Computed values

Crystal	Symmetry	Functional	Remark	Magnetic moment [μB per atom]
tetragonal AgHS	P4₁	r²SCANh	-	0.0
orthorhombic BFeMnO₄	Pnma	DFT-r2SCAN	-	0.0
RbKCu2F6	P4/nbm	DFT-r2SCAN	-	0.0
orthorhombic AlB₄Fe₄	Immm	DFT-r2SCAN	-	0.8
monoclinic F₇RhSr	P2₁	DFT-r2SCAN	-	0.0
L12 Fe₃Ga	Pm3̄m	DFT-r2SCAN	-	1.8
orthorhombic Ni₃Rb₂S₄	Fmmm	DFT-r2SCAN	-	0.0
trigonal zirconium(II) chloride	P3m1	r²SCAN+rVV10	-	0.0
hexagonal GaMg₂	P6̄2c	DFT-PBE	-	0.0
C4Cl6	C2	r²SCAN+rVV10	-	0.0
monoclinic Cs₄FeNi₃O₈	Cm	r²SCAN+U	the magnetic order is undecided	0.1
monoclinic S₄TaTi	Cm	r²SCAN+rVV10	the magnetic order is undecided	0.2
tetragonal CuN₄PW	I4̄	DFT-PBE	-	0.0
tetragonal PbPdPt₇Re	I4/mmm	DFT-r2SCAN	-	0.0
NH4(Cl2)(HCl)Cl	Cm	optB86b-vdW	-	0.0
HgTe	I41/amd	r²SCAN+D4	-	0.0
K3NaNi2Se4	Pmm2	r²SCAN+rVV10	-	0.0
tetragonal manganese disulphide	P4̄m2	DFT-PBE	-	0.0
HoZn2	Imma	DFT-r2SCAN	4f moments left out	0.0
tetragonal dinickel boride	I4/mcm	DFT-PBE	-	0.0
trigonal B₂H₈Pb	P3̄m1	DFT-r2SCAN	-	0.0
monoclinic PbSSeSn	P2₁/m	r²SCAN+rVV10	-	0.0
PtBS	P21/c	DFT-r2SCAN	-	0.0
tetragonal KNa₄P₂Rb	P4/mmm	DFT-r2SCAN	-	0.0
tetragonal argentous oxide	I4₁/amd	DFT-r2SCAN	-	0.0
trigonal Br₃Ca₃NaS₂	P3m1	r²SCAN+rVV10	-	0.0
Fe3SiH	Pm-3m	DFT-r2SCAN	-	1.5
cubic CuPd₂Sn	Fm3̄m	DFT-r2SCAN	-	0.0
rock salt europium(II) telluride	Fm3̄m	r²SCAN+D3	-	3.5
orthorhombic Bi₂S₃Se₂Sn₂	Pnma	r²SCAN+rVV10	-	0.0
tetragonal GeHLaRu	P4/nmm	DFT-r2SCAN	-	0.0
orthorhombic AuCsSe₂TeTi	Cmcm	r²SCAN+rVV10	the magnetic order is undecided	0.0